Simulation summary

Ag8As (space group I4/mmm), (100) surface, 17.3 Å film by MACE-MPA-0 (machine-learned potential) → surface energy 0.80 J/m2